DFT results

1. HfCrSi$_{2}$C$_{4}$ (P3m1), same cell size and shape as HfMoSi$_{2}$C$_{4}$: hybrid DFT (HSE06) net spin moment 0.25 Bohr magnetons per atom
2. VCrAl (P3m1): DFT (r2SCAN) net spin moment 0.00 Bohr magnetons per atom